Simulation summary

When holes in BaCaGe (space group Pnma, #62) is calculated with HSE06 with spin–orbit coupling, the highest power factor over relaxation time (300 K) is 9.6 ×10¹⁰ W/(m K² s), the highest power factor over relaxation time (600 K) is 20 ×10¹⁰ W/(m K² s) and the highest power factor over relaxation time (900 K) is 29 ×10¹⁰ W/(m K² s). When electrons in anti-CdCl2-type Cs₂O (space group R3̄m, #166) is calculated with HSE06 with spin–orbit coupling, the highest power factor over relaxation time (300 K) is 2.5 ×10¹⁰ W/(m K² s), the highest power factor over relaxation time (600 K) is 6.9 ×10¹⁰ W/(m K² s) and the highest power factor over relaxation time (900 K) is 12 ×10¹⁰ W/(m K² s). We ran HSE06 with spin–orbit coupling on electrons in Ba₃Al₂S₆ (space group C2/c, #15) and found that its highest power factor over relaxation time (300 K) is 7.7 ×10¹⁰ W/(m K² s), its highest power factor over relaxation time (600 K) is 14 ×10¹⁰ W/(m K² s) and its highest power factor over relaxation time (900 K) is 18 ×10¹⁰ W/(m K² s). We ran HSE06 with spin–orbit coupling on holes in Na₂CdSn (space group P6₃/mmc, #194) and found that its highest power factor over relaxation time (300 K) is 6.1 ×10¹⁰ W/(m K² s), its highest power factor over relaxation time (600 K) is 19 ×10¹⁰ W/(m K² s) and its highest power factor over relaxation time (900 K) is 35 ×10¹⁰ W/(m K² s).